Calculated properties

Within r2SCAN+rVV10, La5GaSe8 (I-4, #82) (evaluated at temperature T = 300 K) is found to have a lattice thermal conductivity within one 100 nm grain (a) of 0.65 W/(m K), a lattice thermal conductivity within one 100 nm grain (b) of 0.65 W/(m K) and a lattice thermal conductivity within one 100 nm grain (c) of 0.74 W/(m K).